Calculated properties

r²SCAN+U gives Li4Fe2Zr2O9 in P-1 a conventional cell volume (17 atoms) of 180.9 Å³.

SevenNet-l3i5 (machine-learned potential) predicts that sulfur in Cmmm, no. 65 has a conventional cell volume of 34.06 Å³ and a number of atoms in the cell of 2.

DFT (r2SCAN) gives Ca2Pd6Si in R-3m, no. 166 a conventional cell volume (hexagonal axes) of 471.5 Å³ and a number of formula units Z of 3.

DFT (LDA) gives CsK2InCl6 in R3 a conventional cell volume (hexagonal axes, 30 atoms) of 948.9 Å³.

MACE-MPA-0 (machine-learned potential) gives cubic sodium tantalate in Pm-3m, no. 221 a conventional cell volume of 63.19 Å³ and a number of atoms in the cell of 5.

DFT (r2SCAN) predicts that Mn6Ir2N in P4/mmm, no. 123 has a conventional cell volume of 115.7 Å³, a number of atoms in the cell of 9 and a volume per atom of 12.86 Å³.

DFT (r2SCAN) gives MnFe8 in I4/mmm, no. 139 a conventional cell volume of 213.8 Å³ and a number of formula units Z of 2.

AM05 predicts that BeAu2SiTe4 in I-42m, no. 121 has a conventional cell volume of 437.4 Å³ and a number of formula units Z of 2.

SevenNet-0+D3(BJ) (machine-learned potential) gives Bi2O2Se in I4/mmm a conventional cell volume (Z = 2) of 184.1 Å³ and a volume per atom of 18.41 Å³.

DFT (PBEsol) predicts that Fe4CoTl5 in P4/mmm, no. 123 has a conventional cell volume (10 atoms) of 165.2 Å³ and a volume per atom of 16.52 Å³.

DFT (r2SCAN) predicts that RuPdP in F-43m, no. 216 has a conventional cell volume (Z = 4) of 171.7 Å³.

DFT (r2SCAN) gives Ca2Zn15Ga2 in R-3m, no. 166 a conventional cell volume (hexagonal axes) of 911.4 Å³ and a number of atoms in the cell of 57.

DFT (PBEsol) predicts that MgCd4Te5 in I-4m2, no. 119 has a conventional cell volume (20 atoms) of 681.2 Å³.

rVV10 predicts that WSTe in P3m1, no. 156 has a conventional cell volume (Z = 4) of 269.3 Å³.

DFT (PBEsol) gives BaAlInPo4 in P4_222, no. 93 a conventional cell volume (Z = 2) of 521.6 Å³.

DFT (PBE) predicts that Ru3IrCo3 in P3m1 has a conventional cell volume of 179.4 Å³ and a number of formula units Z of 2.